DFT results

Crystal; Symmetry; Case; Functional; Remark; Result
BaTe2O6; Cmcm; -; r²SCAN; -; volume 14.7 Å3/atom
LiTlMnI4; I-4; -; HSE06; -; largest absolute integrated magnetization in any Mn atomic sphere 4.57 Bohr magnetons
TlAlMo2O8; P-3m1; -; HSE06; -; volume 17.1 Å3/atom
Tl6PoO6; R-3; -; r2SCAN shifted to the HSE06 gap; -; "ordinary-ray index of refraction at a wavelength of 589 nm 2.99; real part of the refractive index for E ∥ c at 589 nm 2.88"
Cd3MgS2Te2; Pmm2; -; r²SCAN; -; formation energy from the elements -0.81 eV/atom
Zr3Pt4Sb4; I-42m; -; HSE06 + spin-orbit coupling; -; "intrinsic electrical conductivity divided by the relaxation time at 600 K 1.4e-05 ×10¹⁸ per Ω m s; intrinsic electrical conductivity divided by the relaxation time at 900 K 0.0023 ×10¹⁸ per Ω m s"
MnGaBr2F; P4/mmm; -; r2SCAN+U; -; electron band mass 0.31 m₀
NiCoGeO4; Imma; -; r2SCAN+U; -; bulk modulus B0 202 GPa
HfZnGe; P4/nmm; -; r²SCAN; -; formation energy from the elements -0.41 eV/atom
bertrandite (Be4Si2O7(OH)2); -; -; r²SCAN; -; "principal component of the electric field gradient at the silicon site 0.44 ×10²¹ V/m²; Si-site field-gradient asymmetry parameter 0.65"
BaGeTeO6; P-6c2; electrons; HSE06 + spin-orbit coupling; -; "600 K Seebeck coefficient when doped to 1e+18 carriers per cubic centimeter -494 μV/K; 600 K Seebeck coefficient when doped to 1e+19 carriers per cubic centimeter -299 μV/K; 600 K Seebeck coefficient when doped to 1e+20 carriers per cubic centimeter -128 μV/K"
CaZn2In; Pmma; -; r²SCAN; -; "spectral width of the indefinite-permittivity range 0.00 eV; average interband ε₂ between 800 and 2500 nm 35"
TiMn4Ga; C2/m; -; r²SCAN; -; second-order elastic constant C46 1.3 GPa
Sr3Ta6Si4O26; P-62m; tantalum-site iron (Fe(Ta)); r2SCAN with HSE06 band edges; further charges may be stable; E(2−/3−) - E_VBM 4.23 eV
HfNbCSn; P-3m1; -; SOGGA; -; formation energy from the elements -0.73 eV/atom
Sr2YFe2GaO7; Cc; -; r2SCAN+U; -; "minimum gallium–oxygen bond distance d_min 1.82 angstrom; minimum iron–oxygen bond distance d_min 1.94 angstrom; minimum yttrium–oxygen bond distance d_min 2.24 angstrom; minimum strontium–oxygen bond distance d_min 2.43 angstrom"
Ag2Ga2Sn; C2/m; -; r²SCAN; -; "principal component of the electric field gradient at the silver site -4.64 ×10²¹ V/m²; Ag-site field-gradient asymmetry parameter 0.32; principal component of the electric field gradient at the gallium site -5.78 ×10²¹ V/m²; Ga-site field-gradient asymmetry parameter 0.70; Ga quadrupolar coupling constant CQ (absolute value) 23.9 MHz; highest NQR transition frequency for Ga 12.9 MHz"
Sm4Pt3Zn; Pmm2; -; r²SCAN; -; formation energy from the elements -1.08 eV/atom
VRh6Pt; P4/mmm; -; r²SCAN; -; "nearest-neighbour Rh–Rh distance 2.63 angstrom; minimum vanadium–rhodium bond distance d_min 2.65 angstrom; minimum rhodium–platinum bond distance d_min 2.70 angstrom"
Ca3Co4Ga4; I-43m; -; r2SCAN + spin-orbit coupling; -; "orbital moment μL of Co for b-axis magnetisation 0.063 Bohr magnetons; orbital moment per Co atom (M ∥ a) 0.069 Bohr magnetons"
I-42d CuInSe2(110) on I-42d CuInS2(110); -; -; r2SCAN+rVV10; -; "work of separation 1.22 J m⁻²; minimum atom–atom separation across the interface 2.23 angstrom; interface dipole potential step 0.01 eV"
ScPt5Sb; P4/mmm; -; r²SCAN; -; volume 17.3 Å3/atom
Zr3Fe2Cu; P4/mmm; -; PBEsol; -; formation energy from the elements -0.20 eV/atom
MgIr2O4; Fd-3m; -; r²SCAN; -; volume 11.6 Å3/atom
(111) ZrZn2In surface; P4/mmm; -; r²SCAN; on (111), next to Zn and Zr; NH3 dissociated-state energy with the fragments next to each other (r2SCAN meta-GGA) -1.22 eV
ordered BeS0.5Se0.5; P-4m2; at 2 GPa; r²SCAN; -; calculated lowest direct band-gap energy E_dir 3.169 eV
ordered Mg0.5Zn0.5Se; P3m1; magnesium-site lithium (Li(Mg)); r2SCAN+rVV10 with HSE06 band edges; further charges may be stable; PL band width W(300 K) for electron capture by the 0 state 0.40 eV
Tl2PaSb2Se6; C2/m; -; r2SCAN+rVV10; -; "Bader volume averaged over Tl sites 31.8 Å³; Bader volume averaged over Pa sites 21.8 Å³; Bader volume averaged over Sb sites 22.2 Å³; Bader volume averaged over Se sites 34.1 Å³"
KNaPH; P3m1; -; HSE06; -; formation energy from the elements -0.36 eV/atom
LiReF6; R-3; -; r²SCAN; -; "Re-site μ_spin magnitude (incl. SOC) 0.92 Bohr magnetons; net spin moment μS from a spin-orbit calculation 1.94 μB per formula unit"
C15 TaV2; Fd-3m; -; LDA; -; "elastic stiffness c33 284 GPa; elastic stiffness c44 31.4 GPa; elastic stiffness c66 31.4 GPa"
BaLaMg2; Pmm2; -; r²SCAN; -; "minimum lanthanum–magnesium bond distance d_min 3.51 angstrom; minimum barium–magnesium bond distance d_min 3.59 angstrom"